Calculated properties

Crystal & Space group & Method & Total magnetic moment per atom [μ_B/atom] \\
\hline
As1 Bi1 S3 & Pmc2$_{1}$, orthorhombic & r2SCAN+rVV10 & 0.00 \\
Ir9 Mn2 Ru1 & P4/mmm, tetragonal & DFT (r2SCAN) & 0.00 \\